1. orthorhombic Ca4AlSi3 [#44], (001) slab: DFT (PBEsol) γ_surf 0.52 J m⁻²
2. orthorhombic BaMg2S3 [#71], (010) slab, film 10.3 angstroms in thickness: WC (remark: doubtful: it includes the strain energy of another functional's geometry) γ_surf 0.54 J m⁻²